DFT results

compound; space group; method; remark; mixing enthalpy with respect to P6222 VGe2 and P6222 VSi2 [meV atom⁻¹]
VSiGe; P3212; r2SCAN+rVV10; doubtful: it includes the strain energy of another functional's geometry; 34.98